{"formula": "Zr6TiTe2", "sg": "P-62m", "xc": "MACE-MPA-0 (machine-learned potential)", "cell volume (Z = 1) [Å³]": 196.9}
{"formula": "Zr2TiVAs2", "sg": "Immm", "xc": "SCAN+rVV10", "cell volume [Å³]": 203.7, "number of formula units Z": 2}
{"formula": "Fe3Ir3Co8", "sg": "Cmmm", "xc": "r²SCAN", "remark": "doubtful", "cell volume (28 atoms) [Å³]": 334.9}
{"formula": "C10H6As4O4", "sg": "Fmmm", "xc": "r²SCAN+D3(BJ)", "cell volume [Å³]": 1412, "number of formula units Z": 4}
{"formula": "PbLi2Sn", "sg": "Fm-3m", "xc": "GGA-PBEsol", "cell volume (Z = 4) [Å³]": 334.0, "volume per atom [Å³]": 20.87}
{"formula": "Sr3MgO4", "sg": "Pm-3m", "xc": "rigid-ion Morse (force field)", "cell volume [Å³]": 125.1, "number of atoms in the cell": 8}
{"formula": "Ni2GeSi", "sg": "Pmm2", "xc": "GGA-PBEsol", "cell volume [Å³]": 48.28, "number of atoms in the cell": 4}
{"formula": "CaAu2", "sg": "I4/mmm", "xc": "GGA-PBEsol", "cell volume (12 atoms) [Å³]": 260.5}